{"compound": "trigonal K₃TcO₅", "space_group": "#152", "method": "r2SCAN shifted to the HSE06 gap", "refractive index at long wavelengths": 1.94, "electronic permittivity": 3.77, "refractive index at 589 nm": 2.04, "birefringence at long wavelengths": 0.021, "birefringence at 589 nm": 0.026, "Abbe number": 12}
{"compound": "monoclinic C₂H₅CuO₄P", "space_group": "#14", "method": "r2SCAN+rVV10 shifted to the HSE06 gap", "refractive index at long wavelengths": 1.63, "electronic permittivity": 2.65, "refractive index at 589 nm": 1.65, "birefringence at long wavelengths": 0.098, "birefringence at 589 nm": 0.109, "Abbe number": 41}